r2SCAN+rVV10 run on Sb2AsSe2 (C2/m, no. 12) finished: in-plane effective electron mass m*e,∥ = 0.97 m₀, n-type DOS effective mass = 0.40 m₀, effective density of states in the conduction band at 300 K = 6.3e+18 cm^-3, energy separation to the next conduction band = 0.68 eV, hole effective mass = 0.37 m₀, hole effective mass parallel to the layers = 0.38 m₀
r2SCAN+rVV10 run on ordered Zr0.5Ti0.5S2 (C2/m, no. 12) finished: in-plane effective electron mass m*e,∥ = 0.58 m₀, n-type DOS effective mass = 1.9 m₀, effective density of states in the conduction band at 300 K = 6.6e+19 cm^-3, energy separation to the next conduction band = 0.22 eV, hole effective mass = 0.68 m₀, hole effective mass parallel to the layers = 2.3 m₀
r2SCAN+rVV10 run on C9H10NO12Tb (P-1, no. 2) finished: in-plane effective electron mass m*e,∥ = 5.4 m₀, n-type DOS effective mass = 10 m₀, effective density of states in the conduction band at 300 K = 8.1e+20 cm^-3, energy separation to the next conduction band = 0.10 eV, density of states effective mass of holes = 22 m₀, effective density of states for holes at T = 300 K = 2.6e+21 cm^-3
r2SCAN+rVV10 run on KLiPbSe2 (C2/m, no. 12) finished: in-plane effective electron mass m*e,∥ = 0.25 m₀, n-type DOS effective mass = 0.34 m₀, effective density of states in the conduction band at 300 K = 4.9e+18 cm^-3, energy separation to the next conduction band = 1.05 eV, hole effective mass = 2.0 m₀, hole effective mass parallel to the layers = 2.4 m₀
r2SCAN+rVV10 run on Bi2WO4(TeO3)2 (C2/c, no. 15) finished: in-plane effective electron mass m*e,∥ = 0.97 m₀, n-type DOS effective mass = 2.2 m₀, effective density of states in the conduction band at 300 K = 8.3e+19 cm^-3, energy separation to the next conduction band = 0.11 eV, hole effective mass = 1.9 m₀, hole effective mass parallel to the layers = 2.5 m₀
r2SCAN+U+rVV10 run on W4PCl11 (P1, no. 1) finished: in-plane effective electron mass m*e,∥ = 1.6 m₀, n-type DOS effective mass = 3.4 m₀, effective density of states in the conduction band at 300 K = 1.6e+20 cm^-3, energy separation to the next conduction band of the same spin = 0.03 eV, hole effective mass = 8.4 m₀, hole effective mass parallel to the layers = 5.8 m₀
r2SCAN+rVV10 run on ZnSb2O3Cl2 (Pnma) finished: in-plane effective electron mass m*e,∥ = 1.1 m₀, n-type DOS effective mass = 2.0 m₀, effective density of states in the conduction band at 300 K = 7e+19 cm^-3, energy separation to the next conduction band = 0.00 eV, hole effective mass = 3.9 m₀, hole effective mass parallel to the layers = 8.6 m₀
r2SCAN+rVV10 run on Al2AmCl8 (P2/c, no. 13) finished: in-plane effective electron mass m*e,∥ = 0.47 m₀, n-type DOS effective mass = 0.37 m₀, effective density of states in the conduction band at 300 K = 5.7e+18 cm^-3, energy separation to the next conduction band of the same spin = 0.54 eV, energy separation to the opposite-spin conduction band minimum = 0.33 eV, density of states effective mass of holes = 21 m₀
r2SCAN+rVV10 run on palladium phosphide sulfide (PdPS) (Pbcn, no. 60) finished: in-plane effective electron mass m*e,∥ = 0.58 m₀, n-type DOS effective mass = 2.5 m₀, effective density of states in the conduction band at 300 K = 1e+20 cm^-3, energy separation to the next conduction band = 0.00 eV, hole effective mass = 2.0 m₀, hole effective mass parallel to the layers = 4.5 m₀